Calculations on YbPt [Pm-3m] with PBE yield a magnetic moment of 0.2 μB per formula unit.